BaZnOSe (P3m1) by r²SCAN -> Ba RMS displacement per axis at 298 K 0.117 Å, Zn RMS displacement per axis at 298 K 0.119 Å, O RMS displacement per axis at 298 K 0.116 Å, Se RMS displacement per axis at 298 K 0.106 Å